First-principles data

At the DFT-r2SCAN level, SrCaNI (P-3m1) (-1.5% biaxial strain in the (0001) plane) shows a ΔE vs. the undeformed cell of 4.440 meV per atom and a half-trace of the in-plane stress tensor (compression negative) of -1.956 GPa.
According to r2SCAN+D3(BJ), GaAl5P5As (Cm, #8) (under biaxial strain of +2% in the (001) plane, other dimensions fixed) has a ΔE vs. the undeformed cell of 10.90 meV per atom and a half-trace of the in-plane stress tensor (compression negative) of 4.062 GPa.
At the DFT-r2SCAN level, orthorhombic AgCNS (Pnnm) (-3% biaxial strain in the (001) plane, other dimensions held) shows a ΔE vs. the undeformed cell of 7.134 meV per atom and a half-trace of the in-plane stress tensor (compression negative) of -2.084 GPa.
At the r2SCAN+rVV10 level, CaZrPbO5 (P-1) (+2.4% uniaxial strain along [100]) shows a ΔE vs. the undeformed cell of 3.532 meV per atom and a uniaxial stress (+ tensile, − compressive) of 3.370 GPa.
At the Stillinger-Weber (force field) level, sphalerite zinc selenide ((110)-plane biaxial strain: -1%) shows a ΔE vs. the undeformed cell of 1.516 meV per atom and a half-trace of the in-plane stress tensor (compression negative) of -1.077 GPa.
According to DFT (LDA), CuHg2GaSe4 (I-4) (+2.25% shear strain between [110] and [001]) has a ΔE vs. the undeformed cell of 1.148 meV per atom and a τ_shear of 0.684 GPa.
At the PET-OMAD-S (machine-learned potential) level, ordered Ge0.5Si0.5O2 (P-42_1m, #113) (under biaxial strain of +1.6% in the (001) plane, other dimensions fixed) shows a ΔE vs. the undeformed cell of 6.684 meV per atom and a half-trace of the in-plane stress tensor (compression negative) of 7.328 GPa.
According to DFT-PBEsol, In5As3S3 (Pmm2, #25) (under biaxial strain of +3.6% in the (010) plane, other dimensions fixed) has a ΔE vs. the undeformed cell of 17.01 meV per atom and a half-trace of the in-plane stress tensor (compression negative) of 2.682 GPa.
According to PET-OMat-S+D3(BJ) (machine-learned potential), B1 calcium oxide ((110)-plane biaxial strain: +2%) has a ΔE vs. the undeformed cell of 7.950 meV per atom and a half-trace of the in-plane stress tensor (compression negative) of 4.560 GPa.
At the PET-MAD-S 1.6 (machine-learned potential) level, zinc sulfide (P6_3mc, #186) (+0.75% strain applied along the [1-100] axis) shows a ΔE vs. the undeformed cell of 0.315 meV per atom and a uniaxial stress (+ tensile, − compressive) of 0.722 GPa.
At the MS-PBEl level, MgZrN2 (I41/amd) (-1% biaxial strain in the (001) plane) shows a ΔE vs. the undeformed cell of 3.361 meV per atom and a half-trace of the in-plane stress tensor (compression negative) of -4.399 GPa.
According to SCAN, ordered Mg0.25Zn0.75S (P-43m, #215) (under biaxial strain of -4.5% in the (001) plane, other dimensions fixed) has a ΔE vs. the undeformed cell of 50.51 meV per atom and a half-trace of the in-plane stress tensor (compression negative) of -9.374 GPa.
According to SOGGA, InGa2AlAs4 (Pmm2, #25) (under biaxial strain of +2.4% in the (100) plane, other dimensions fixed) has a ΔE vs. the undeformed cell of 13.07 meV per atom and a half-trace of the in-plane stress tensor (compression negative) of 3.573 GPa.
According to SevenNet-0 (machine-learned potential), indium antimonide (Cmcm, #63) ((010)-plane biaxial strain: +2.4%) (remark: doubtful) has a ΔE vs. the undeformed cell of 6.667 meV per atom and a half-trace of the in-plane stress tensor (compression negative) of 1.424 GPa.
According to DFT (LDA), Cs2MgH4 (I4/mmm) (-0.8% uniaxial strain along [100]) has a ΔE vs. the undeformed cell of 0.174 meV per atom and a uniaxial stress (+ tensile, − compressive) of -0.317 GPa.
At the DFT-r2SCAN level, hexagonal strontium nickelate (-1.5% strain applied along the [1-100] axis) shows a ΔE vs. the undeformed cell of 1.450 meV per atom and a uniaxial stress (+ tensile, − compressive) of -2.639 GPa.
At the optB88-vdW level, β-selenium dioxide ((001)-plane biaxial strain: +1.6%) shows a ΔE vs. the undeformed cell of 1.434 meV per atom and a half-trace of the in-plane stress tensor (compression negative) of 1.118 GPa.
At the SevenNet-l3i5+D3(BJ) (machine-learned potential) level, AgSe2O5 (C2/c, #15) ((001)-plane biaxial strain: -1.5%) shows a ΔE vs. the undeformed cell of 0.955 meV per atom and a half-trace of the in-plane stress tensor (compression negative) of -0.667 GPa.
According to DFT-r2SCAN, sodium lutetium sulfide (R-3m, #166) ((0001)-plane biaxial strain: -3%) has a ΔE vs. the undeformed cell of 17.48 meV per atom and a half-trace of the in-plane stress tensor (compression negative) of -4.495 GPa.
According to DFT-PBEsol, silver thiophosphate (I-42m, #121) ((001)-plane biaxial strain: -3%) has a ΔE vs. the undeformed cell of 6.481 meV per atom and a half-trace of the in-plane stress tensor (compression negative) of -1.670 GPa.
According to DFT-PBEsol, hexagonal LiO (P63/mmc) (+1.5% shear strain between [0001] and [11-20]) has a ΔE vs. the undeformed cell of 0.211 meV per atom and a τ_shear of 0.563 GPa.
At the optB86b-vdW level, ordered Ba0.5Sr0.5Te (R-3m, #166) (+3% strain applied along the [11-20] axis) shows a ΔE vs. the undeformed cell of 4.228 meV per atom and a uniaxial stress (+ tensile, − compressive) of 1.156 GPa.
According to PET-MAD-S 1.6 (machine-learned potential), V3Zn2 (I4/mmm) (+1% uniaxial strain along [110]) has a ΔE vs. the undeformed cell of -0.274 meV per atom and a uniaxial stress (+ tensile, − compressive) of -0.704 GPa.
According to DFT-r2SCAN, KRbLaYTe4 (P2/m, #10) ((001)-plane biaxial strain: -1.6%) has a ΔE vs. the undeformed cell of 3.585 meV per atom and a half-trace of the in-plane stress tensor (compression negative) of -0.943 GPa.
At the DFT-PBEsol level, InAl2P3 (P3m1, #156) (under biaxial strain of +1% in the (0001) plane, other dimensions fixed) shows a ΔE vs. the undeformed cell of 2.496 meV per atom and a half-trace of the in-plane stress tensor (compression negative) of 1.849 GPa.
According to PET-OMat-S (machine-learned potential), ceria (CeO2) (Fm-3m) (+2.4% uniaxial strain along [110], other dimensions held) has a ΔE vs. the undeformed cell of 6.002 meV per atom and a uniaxial stress (+ tensile, − compressive) of 5.681 GPa.
At the optPBE-vdW level, Ba3Au2Zn2P4 (P-3m1, #164) (under biaxial strain of -3% in the (0001) plane, other dimensions fixed) (remark: doubtful) shows a ΔE vs. the undeformed cell of 21.28 meV per atom.
At the DFT-PBEsol level, B4P2AsSb (P-4m2, #115) (-4.5% uniaxial deformation along [001], cell otherwise fixed) shows a ΔE vs. the undeformed cell of 24.81 meV per atom and a uniaxial stress (+ tensile, − compressive) of -13.19 GPa.
According to PET-OMAD-S+D3(BJ) (machine-learned potential), In5GaSe3S3 (P3m1, #156) ((0001)-plane biaxial strain: +0.75%) has a ΔE vs. the undeformed cell of 0.826 meV per atom and a half-trace of the in-plane stress tensor (compression negative) of 0.686 GPa.
According to DFT-r2SCAN, In2GaAlP3Sb (Cm) (-2% biaxial strain in the (001) plane) has a ΔE vs. the undeformed cell of 6.665 meV per atom and a half-trace of the in-plane stress tensor (compression negative) of -2.188 GPa.
According to Hartree-Fock, NaSbSe2 (R-3m, #166) (under biaxial strain of +1.5% in the (11-20) plane, other dimensions fixed) has a ΔE vs. the undeformed cell of 3.288 meV per atom and a half-trace of the in-plane stress tensor (compression negative) of 1.222 GPa.
According to r2SCAN+D3(BJ)-ATM, Ba3CaSe4 (P4/mmm) (-4.5% uniaxial strain along [110]) has a ΔE vs. the undeformed cell of 24.34 meV per atom and a uniaxial stress (+ tensile, − compressive) of -5.564 GPa.